Calculated properties

## Bi2AgSbTe4 in I4/mmm
r²SCAN+D3(BJ)-ATM results
volume of the unit cell: 492.8 Å³
number of atoms in the cell: 16

## magnesium beryllium selenide Mg3BeSe4 in P-43m
DFT (LDA) results
unit cell volume (8 atoms): 183.6 Å³

## yttrium gallium vanadium oxide Y2GaVO7 in Cm
SevenNet-l3i5 (machine-learned potential) results
unit-cell volume (Z = 2): 328.8 Å³

## La8Si5ON14 in P-1
DFT (r2SCAN) results
volume of the unit cell (56 atoms): 816.5 Å³

## intermetallic RuCu2 in Cmcm
DFT (r2SCAN) results
volume of the unit cell (12 atoms): 148.9 Å³
volume per atom: 12.41 Å³

## ZnAlGaSe4 in I-4
DFT-PBE results
unit cell volume: 349.6 Å³
number of formula units Z: 2
volume per atom: 24.97 Å³

## intermetallic Zr3Co2PdAl3 in P-62m
DFT-PBEsol results
cell volume (9 atoms): 144.0 Å³

## In4As3Te in I-42m
r²SCAN+rVV10 results
unit cell volume (Z = 2): 496.0 Å³